| compound | symmetry | system | theory | proportion of states on the magnetic ions at the poorer edge of the DMFT band gap, defined as 0 if the gap is absent or set by a broad band [%] |
|---|---|---|---|---|
| cobalt rhodium germanide (Co$_2$Rh$_3$Ge$_3$) | Pbam | double counting: fixed, kelvin: 600 | PBEsol+DMFT at 600 K with a fixed double counting | 0.00 |
| α-MnSrO$_3$ | P6$_3$/mmc | double counting: following, bands: pbesol, kelvin: 600 | PBEsol+DMFT at 600 K with no U on the anions | 52 |
| θ-TaN | P$\bar{6}$m2 | - | PBEsol+DMFT at 600 K | 0.00 |
| inverse spinel Fe$_2$NiO$_4$ | P4$_1$22 | double counting: following, bands: pbesol, kelvin: 600 | PBEsol+DMFT at 600 K | 43 |
| Ni-Pt-Zn compound NiPt$_2$Zn | P4/mmm | double counting: fixed, kelvin: 600 | PBEsol+DMFT at 600 K with a fixed double counting | 0.00 |
| titanium niobium carbide (TiNb$_2$C$_2$) | C2/c | - | PBEsol+DMFT at 600 K with a fixed double counting | 0.00 |
| barium vanadium sulfide (BaVS$_3$) | Cmcm | j: 1.0, double counting: following, bands: r2scan, kelvin: 600 | r2SCAN+DMFT at 600 K with J = 1 eV | 0.00 |
| Cu$_2$SiO$_4$ | I4$_1$/amd | double counting: following, bands: r2scan, kelvin: 600 | r2SCAN+DMFT at 600 K | 43 |